Computed values

compound & space group & case & expt. & theory & remark & result \\
\hline
orthorhombic HgCdSSe & Ima2, no. 46 & +1% (001) biaxial strain & - & GGA-PBEsol & - & atomic volume 26.9 A^3/atom \\
P4/nmm LiOH(001) on P63mc ZnO(10-10) & - & - & - & r²SCAN+rVV10 & - & work of separation W$_{sep}$ 0.698 J m-2; minimum distance across the interface d$_{min}$ 1.52 Å; interfacial dipole energy -2.33 eV \\
monoclinic AlLaO$_3$ & P2$_1$/c, no. 14 & - & AlLaO3 (pseudocubic perovskite, R-3c): density 6.51 g/cm³ (single crystal, 298 K) & r²SCAN & - & energy above the ground-state hull 101 meV atom⁻¹; cohesive energy E$_c$ 6.73 eV atom⁻¹; density 4.63 g/cm^3 \\
PtTeS on MoTeSe & - & - & - & r²SCAN+rVV10 with HSE06 band edges & this method failed a lab check: barrier for holes & valence-band edge of the bottom layer above that of the top layer 0.553 eV \\
cubic SnCr$_4$CuSe$_8$ & F-43m, no. 216 & - & - & r²SCAN & - & elastic tensor component C$_{11}$ 95.4 GPa; elastic tensor component C$_{12}$ 56.3 GPa; elastic tensor component C$_{44}$ 30.2 GPa \\
tetragonal TcFr$_4$O$_5$ & I4, no. 79 & - & - & r²SCAN & - & ⟨V$_{Bader}$⟩(Fr) 38.5 Å^3; ⟨V$_{Bader}$⟩(Tc) 11.1 Å^3; ⟨V$_{Bader}$⟩(O) 16.8 Å^3 \\
SrCuF5 & C2/c & - & - & r²SCAN & - & E$_f$ -2.75 eV atom⁻¹ \\
V-phase AlSc$_2$Si$_2$ & - & - & - & r²SCAN & - & electrical resistivity along the a axis at room temperature 28 μΩ cm; ρ (I ∥ c) at room temperature 24 μΩ cm \\